First-principles data

Task: estimate the r²SCAN+rVV10 result for MgSi4As18 in Pbam, no. 55.
Answer: crystal density 4.15 g/cm^3, energy above the convex hull of competing phases 77 meV/atom, cohesive energy per atom 3.35 eV/atom and DOS at the Fermi level 0.05 per eV per atom

Task: estimate the r²SCAN+U result for Ag3Fe(AsO4)2 in C2/m, no. 12.
Answer: crystal density 6.08 g/cm^3

Q: What does HSE06 hybrid DFT give for NdPaC2 in I41/amd?
A: The crystal density is 9.43 g/cm^3 and the energy above the convex hull of competing phases is 62 meV/atom.

Task: estimate the r²SCAN+rVV10 result for melt-quenched amorphous Hf28.4Al3Zr2.4O66.2 (remark: a learned potential made the glass).
Answer: mass per unit volume 8.852 g/cm^3, elastic modulus (E) 151.201 GPa, average coordination number of the cations 6.302, average nearest-neighbor bond length 2.087 Å and ΔEf -3.683 eV/atom

Q: What does r2SCAN meta-GGA give for Mg6Zn2N in Fm-3m, no. 225?
A: The crystal density is 3.087 g/cm^3, the average nearest-neighbor distance is 2.312 Å, the cell length a is 8.551 Å and the average first-shell bond length around the Mg site is 2.109 Å.

Task: estimate the r2SCAN meta-GGA result for defect chalcopyrite ZnGa2Te4 in I-4.
Answer: crystal density 5.51 g/cm^3, energy above the convex hull of competing phases -16 meV/atom and cohesive energy per atom 2.79 eV/atom
In the lab, it shows a density of 5.67 g/cm³ (defect chalcopyrite, structure assignment uncertain).

Q: What does r²SCAN+rVV10 give for melt-quenched amorphous Bi25.1Si12.4O62.5 (remark: a learned potential made the glass)?
A: The mass per unit volume is 6.818 g/cm^3, the elastic modulus (E) is 53.8 GPa, the average coordination number of the cations is 4.86, the average nearest-neighbor bond length is 2.118 Å and the ΔEf is -1.95 eV/atom.

Q: What does r2SCAN meta-GGA give for Ga3P2As in C222?
A: The crystal density is 4.551 g/cm^3, the average nearest-neighbor distance is 2.379 Å, the cell length a is 5.521 Å, the unit-cell edge length b is 16.56 Å, the unit-cell edge length c is 5.523 Å and the average distance from the Ga site to its 4 nearest neighbors is 2.391 Å.

Task: estimate the r2SCAN meta-GGA result for BePdO3 in R-3c, no. 167.
Answer: crystal density 5.92 g/cm^3, energy above the convex hull of competing phases 137 meV/atom and cohesive energy per atom 4.61 eV/atom

Task: estimate the r2SCAN meta-GGA result for Cu6AlSn in P-6m2, no. 187.
Answer: crystal density 8.380 g/cm^3, average nearest-neighbor distance 2.580 Å, cell length a 5.314 Å, unit-cell edge length c 4.270 Å and average distance from the Al site to its 12 nearest neighbors 2.644 Å

Q: What does r2SCAN meta-GGA give for YSc2N3 in C2/m, no. 12?
A: The crystal density is 4.90 g/cm^3, the energy above the convex hull of competing phases is 57 meV/atom and the cohesive energy per atom is 6.47 eV/atom.

Q: What does r2SCAN meta-GGA give for Zr3TlC2Sb in P3m1, no. 156?
A: The crystal density is 8.11 g/cm^3, the cohesive energy per atom is 6.00 eV/atom and the DOS at the Fermi level is 0.333 per eV per atom.